| formula | space group | theory | remark | result |
|---|---|---|---|---|
| orthorhombic Y₃B₂ | No. 51 | DFT (r2SCAN) | - | formation energy -0.36 eV/atom |
| Hf3Ru2Ni | P4/mmm | hybrid DFT (HSE06) | without LO-TO splitting | highest zone-center phonon frequency 210 cm-1 |